Computed values

Formula, Symmetry, System, Method, Result
Pd2P, "Cmc2_1, orthorhombic", -, r2SCAN, bulk elastic modulus 149 GPa
GeSe2, "Ibam, orthorhombic", mobile holes (h⁺), HSE06 + spin-orbit coupling, Seebeck coefficient at 300 K and a carrier concentration of 1e+18 cm⁻³ 440 μV K⁻¹; Seebeck coefficient at 300 K and a carrier concentration of 1e+19 cm⁻³ 251 μV K⁻¹; Seebeck coefficient at 300 K and a carrier concentration of 1e+20 cm⁻³ 132 μV K⁻¹; Seebeck coefficient at 300 K and a carrier concentration of 1e+21 cm⁻³ 86 μV K⁻¹
CsAg, "Pm-3m, cubic", -, r²SCAN+rVV10, formation energy 0.14 eV atom⁻¹
La2Pd3Si5, "Ibam, orthorhombic", -, r2SCAN, density of electronic states at εF 0.26 per eV per atom